Computed values

In2Ga2N3As in P3m1, (11-20) surface, 7.1 Å film
functional: HSE06 hybrid DFT
remark: doubtful: it includes the strain energy of another functional's geometry
surface energy: 0.68 J/m2

NiP4O11 in P-1
functional: HSE06 hybrid DFT
calculated band gap: 5.87 eV

FeCo3Al4 in P4/mmm, neutral Al monovacancy, Wyckoff site 2h, x = 0.5, y = 0.5, z = 0.14, aluminum-rich growth
functional: r2SCAN meta-GGA
remark: ends as Co on Al's site beside a vacancy of Co
formation energy: 2.87 eV

farringtonite (Mg3(PO4)2), at a temperature of 600 K
functional: r2SCAN meta-GGA
frequency below which heat is carried (50%): 84 cm-1
frequency below which heat is carried (90%): 217 cm-1

Sc3Al5O12 in Ia-3d
functional: HSE06 hybrid DFT
volume: 9.9 Å³/atom

GeMoO4 in C2/m
functional: HSE06 hybrid DFT
calculated least direct gap: 1.71 eV

LiCrSi2O6 in C2/c
functional: r²SCAN+U and HSE06
strongest infrared line: 863 cm-1
strongest infrared line's intensity: 1513 km/mol
total infrared intensity: 8315 km/mol
highest polar longitudinal frequency: 1201 cm-1

quadruple perovskite DyCu3Fe4O12 in Im-3
functional: r²SCAN+U
vibrational free energy (50 K): 67 meV/atom
vibrational free energy (100 K): 66 meV/atom
vibrational free energy (200 K): 58 meV/atom
vibrational free energy (298 K): 43 meV/atom
vibrational free energy (600 K): -40 meV/atom
vibrational free energy (1000 K): -204 meV/atom

Cs3BiO in Cm
functional: r²SCAN+rVV10
bulk modulus: 13 GPa

YBi(PO4)2 in I-4m2
functional: r2SCAN meta-GGA
electron density of states mass: 2.7 m_e
effective density of conduction states at 300 K: 1.1e+20 per cm³
distance to the next conduction band: 0.23 eV
hole mass: 0.97 m_e
hole density of states mass: 2.3 m_e
effective density of valence states at 300 K: 8.8e+19 per cm³

BaCrPdAs2 in I-4m2
functional: r2SCAN meta-GGA
states at the Fermi level: 0.60 per eV per atom

pseudo-hollandite TlCr5Se8
functional: optB88-vdW
spin moment of Cr: 2.72 μB